r2SCAN gives Na2IrF6 (#162) a volume of the unit cell of 118.8 Å³, a number of atoms in the cell of 9 and a volume per atom of 13.20 Å³. r2SCAN gives IrCo4Al5 (#123) a unit cell volume of 117.4 Å³ and a number of atoms in the cell of 10. GFN1-xTB (tight binding) predicts that NbSe2 (P63/mmc) has a cell volume V of 208.3 Å³, a number of formula units Z of 4 and a volume per atom of 17.36 Å³. r2SCAN predicts that D019 Zr3Al has a volume of the conventional unit cell (Z = 2) of 168.5 Å³. r2SCAN+D4 gives ZrAsTe (P4/nmm) a cell volume V (Z = 2) of 145.9 Å³. PET-MAD-S 1.6+D3(BJ) (machine-learned potential) predicts that CdZnTe2 (#160) has a cell volume (hexagonal axes, 12 atoms) of 373.7 Å³ and a volume per atom of 31.14 Å³. r2SCAN predicts that NaAlUO5 (#15) has a conventional cell volume of 453.4 Å³ and a number of atoms in the cell of 32. HSE06 gives GaBP2 (#156) a unit cell volume (Z = 2) of 126.1 Å³ and a volume per atom of 15.76 Å³.